Calculated properties

When inverse spinel NiFe2O4 in Imma, No. 74 is calculated with r2SCAN+U, the MFP above which phonons contribute half of κ_L at 300 K from the Boltzmann transport equation with r²SCAN+U is 175.7 nm and the four-phonon contribution to the total scattering rate of heat-carrying phonons at 300 K (BTE, r2SCAN+U) is 4.0 %.